Computed values

Compound  Space group  Functional  Remark  Energy of mixing from LiGaTe2 and CuGaTe2 in the I-42d structure [meV/atom]
LiCuGa2Te4  I-4, tetragonal  DFT (r2SCAN)  doubtful: it includes the strain energy of another functional's geometry  10.14